Task: estimate the r²SCAN+rVV10 shifted to the HSE06 gap result for trigonal Sn2TeS6 (space group P-31m, trigonal).
Answer: static refractive index n(0) 3.15, electronic dielectric constant 9.95, index of refraction at 589 nm 4.35, birefringence in the long-wavelength limit 0.352, birefringence (λ = 589 nm) 1.226 and direct absorption onset at α = 1 μm⁻¹ 2.03 eV

Task: estimate the r²SCAN shifted to the HSE06 gap result for monoclinic Ca2MgMnSe4 (space group P2/m, monoclinic).
Answer: static refractive index n(0) 2.35, electronic dielectric constant 5.52, index of refraction at 589 nm 2.46, birefringence in the long-wavelength limit 0.007, birefringence (λ = 589 nm) 0.010 and V-number 17

Task: estimate the r²SCAN shifted to the HSE06 gap result for CaBi2F8 (space group C2/m).
Answer: static refractive index n(0) 1.74, electronic dielectric constant 3.03, index of refraction at 589 nm 1.77, birefringence in the long-wavelength limit 0.044, birefringence (λ = 589 nm) 0.044 and V-number 44

Task: estimate the r²SCAN+rVV10 shifted to the HSE06 gap result for monoclinic Sr2Sn(OH)8 (space group P21/c, monoclinic).
Answer: static refractive index n(0) 1.64, electronic dielectric constant 2.67, index of refraction at 589 nm 1.65, birefringence in the long-wavelength limit 0.027, birefringence (λ = 589 nm) 0.029 and V-number 61

Q: What does r²SCAN shifted to the HSE06 gap give for orthorhombic BaSn2O3 (space group Cmcm, orthorhombic)?
A: The static refractive index n(0) is 2.31, the electronic dielectric constant is 5.35, the index of refraction at 589 nm is 2.51, the birefringence in the long-wavelength limit is 0.259, the birefringence (λ = 589 nm) is 0.280 and the direct absorption onset at α = 1 μm⁻¹ is 1.53 eV.

Q: What does r²SCAN+rVV10 shifted to the HSE06 gap give for orthorhombic K4HCl3 (space group Cmmm, orthorhombic)?
A: The static refractive index n(0) is 1.55, the electronic dielectric constant is 2.41, the index of refraction at 589 nm is 1.57, the birefringence in the long-wavelength limit is 0.001, the birefringence (λ = 589 nm) is 0.002 and the V-number is 36.

Q: What does r²SCAN+U+rVV10 shifted to the HSE06 gap give for triclinic AgCo2F12 (space group P-1, triclinic)?
A: The static refractive index n(0) is 2.35, the electronic dielectric constant is 5.53, the index of refraction at 589 nm is 3.32, the birefringence in the long-wavelength limit is 0.459, the birefringence (λ = 589 nm) is 1.559 and the direct absorption onset at α = 1 μm⁻¹ is 1.95 eV.

Q: What does r²SCAN shifted to the HSE06 gap give for tetragonal Rb3ZnH5 (space group I4/mcm, tetragonal)?
A: The static refractive index n(0) is 1.68, the electronic dielectric constant is 2.84, the index of refraction at 589 nm is 1.73, the birefringence in the long-wavelength limit is 0.014, the birefringence (λ = 589 nm) is 0.016 and the V-number is 24.

Task: estimate the r²SCAN shifted to the HSE06 gap result for triclinic Ca3AlTi2Si3O14F (space group P-1, triclinic).
Answer: static refractive index n(0) 1.85, electronic dielectric constant 3.41, index of refraction at 589 nm 1.88, birefringence in the long-wavelength limit 0.108, birefringence (λ = 589 nm) 0.126 and V-number 32

Q: What does r²SCAN+rVV10 shifted to the HSE06 gap give for monoclinic Ca2Mg2Bi3 (space group C2/m, monoclinic)?
A: The static refractive index n(0) is 3.65, the electronic dielectric constant is 13.3, the index of refraction at 589 nm is 3.98, the birefringence in the long-wavelength limit is 0.505, the birefringence (λ = 589 nm) is 0.437 and the direct absorption onset at α = 1 μm⁻¹ is 0.81 eV.

Task: estimate the r²SCAN shifted to the HSE06 gap result for LiGd3SiS7 (space group P63).
Answer: static refractive index n(0) 2.53, electronic dielectric constant 6.38, index of refraction at 589 nm 2.67, birefringence in the long-wavelength limit 0.005, birefringence (λ = 589 nm) 0.008 and V-number 13

Task: estimate the r²SCAN+rVV10 shifted to the HSE06 gap result for Ca2IClF2 (space group P4mm).
Answer: static refractive index n(0) 1.84, electronic dielectric constant 3.37, index of refraction at 589 nm 1.87, birefringence in the long-wavelength limit 0.051, birefringence (λ = 589 nm) 0.056 and V-number 35

Task: estimate the r²SCAN shifted to the HSE06 gap result for trigonal RbGaSiO4 (space group P31c, trigonal).
Answer: static refractive index n(0) 1.58, electronic dielectric constant 2.49, index of refraction at 589 nm 1.59, birefringence in the long-wavelength limit 0.014, birefringence (λ = 589 nm) 0.015 and V-number 68
Experimentally, RbGaSiO4 (phase not stated) has a refractive index of 1.576 (at 589 nm).

Q: What does r²SCAN+U shifted to the HSE06 gap give for orthorhombic Mg2Mn3O8 (space group Pmn21, orthorhombic)?
A: The static refractive index n(0) is 2.23, the electronic dielectric constant is 4.99, the index of refraction at 589 nm is 2.34, the birefringence in the long-wavelength limit is 0.207, the birefringence (λ = 589 nm) is 0.236 and the V-number is 16.

Q: What does r²SCAN shifted to the HSE06 gap give for monoclinic NaCu2(SO4)2(OH)·H2O (space group Cm, monoclinic)?
A: The static refractive index n(0) is 1.67, the electronic dielectric constant is 2.78, the index of refraction at 589 nm is 1.69, the birefringence in the long-wavelength limit is 0.112, the birefringence (λ = 589 nm) is 0.127 and the V-number is 43.
Experimentally, NaCu2(SO4)2(OH)(H2O) (natrochalcite, C2/m) has a refractive index of 1.655 (at 589 nm).

Task: estimate the r²SCAN+rVV10 shifted to the HSE06 gap result for monoclinic C8H5F (space group P21, monoclinic).
Answer: static refractive index n(0) 1.81, electronic dielectric constant 3.26, index of refraction at 589 nm 1.87, birefringence in the long-wavelength limit 0.387, birefringence (λ = 589 nm) 0.437 and V-number 18

Task: estimate the r²SCAN+U+rVV10 shifted to the HSE06 gap result for rhombohedral AgVI3 (space group R-3, rhombohedral).
Answer: static refractive index n(0) 2.20, electronic dielectric constant 4.84, index of refraction at 589 nm 2.29, birefringence in the long-wavelength limit 0.132, birefringence (λ = 589 nm) 0.157 and V-number 18

Task: estimate the r²SCAN shifted to the HSE06 gap result for monoclinic Cs3AcF7 (space group Cm, monoclinic).
Answer: static refractive index n(0) 1.65, electronic dielectric constant 2.71, birefringence in the long-wavelength limit 0.464, birefringence (λ = 589 nm) 0.121, direct absorption onset at α = 1 μm⁻¹ 1.73 eV and computed optical absorption onset relative to E_g 0.07 eV

Task: estimate the r²SCAN shifted to the HSE06 gap result for tetragonal KNaLaTaO5 (space group P4/nmm, tetragonal).
Answer: static refractive index n(0) 1.83, electronic dielectric constant 3.36, index of refraction at 589 nm 1.86, birefringence in the long-wavelength limit 0.006, birefringence (λ = 589 nm) 0.009 and V-number 42

Task: estimate the r²SCAN+rVV10 shifted to the HSE06 gap result for triclinic C13H14BrNO2S2 (space group P-1, triclinic).
Answer: static refractive index n(0) 1.85, electronic dielectric constant 3.43, index of refraction at 589 nm 1.94, birefringence in the long-wavelength limit 0.254, birefringence (λ = 589 nm) 0.355 and V-number 10

Q: What does r²SCAN shifted to the HSE06 gap give for tetragonal TlCuCl2F (space group I4/mcm, tetragonal)?
A: The static refractive index n(0) is 2.12, the electronic dielectric constant is 4.50, the index of refraction at 589 nm is 2.31, the birefringence in the long-wavelength limit is 0.054, the birefringence (λ = 589 nm) is 0.138 and the direct absorption onset at α = 1 μm⁻¹ is 2.68 eV.

Task: estimate the r²SCAN+rVV10 shifted to the HSE06 gap result for triclinic C14H15O22S4Sc3 (space group P-1, triclinic).
Answer: static refractive index n(0) 1.74, electronic dielectric constant 3.04, index of refraction at 589 nm 1.78, birefringence in the long-wavelength limit 0.230, birefringence (λ = 589 nm) 0.262 and V-number 28

Q: What does r²SCAN+U shifted to the HSE06 gap give for triclinic Ba2Cu2FeF12 (space group P-1, triclinic)?
A: The static refractive index n(0) is 2.15, the electronic dielectric constant is 4.64, the index of refraction at 589 nm is 1.68, the birefringence in the long-wavelength limit is 1.075, the birefringence (λ = 589 nm) is 0.257 and the direct absorption onset at α = 1 μm⁻¹ is 0.75 eV.

Q: What does r²SCAN shifted to the HSE06 gap give for trigonal Rb3Pa2PuO9 (space group P-3m1, trigonal)?
A: The static refractive index n(0) is 2.03, the electronic dielectric constant is 4.14, the index of refraction at 589 nm is 2.10, the birefringence in the long-wavelength limit is 0.006, the birefringence (λ = 589 nm) is 0.006 and the V-number is 20.